DFT results

SrIn2O4 (Pnma) | LAK | E<sub>f</sub>: -2.31 eV per atom
Ti10Ge5Si (I422) | DFT (r2SCAN) | E<sub>f</sub>: -0.74 eV per atom
BaNi<sub>6</sub>P<sub>2</sub> (P4/mmm) | DFT (r2SCAN) | electronic DOS at the Fermi energy: 0.90 per eV per atom
Cd<sub>3</sub>SnSe<sub>4</sub> (I-42m), uniaxial strain ε = -1% along [100] | DFT (r2SCAN) | lowest zone-center optical phonon frequency (negative if imaginary): 31.03 cm⁻¹